- a-As41Se59: r2SCAN+rVV10 (remark: a learned potential made the glass; this method failed its lab check; its conductivities tend to be low) Allen-Feldman thermal conductivity at 300 K 0.158 W/m-K, D_th at 300 K 0.115 mm²/s
- a-Al0.4Si0.4Ca0.2O1.6: r2SCAN+rVV10 (remark: a learned potential made the glass; this method failed its lab check; its conductivities tend to be low) Allen-Feldman thermal conductivity at 300 K 0.959 W/m-K, D_th at 300 K 0.472 mm²/s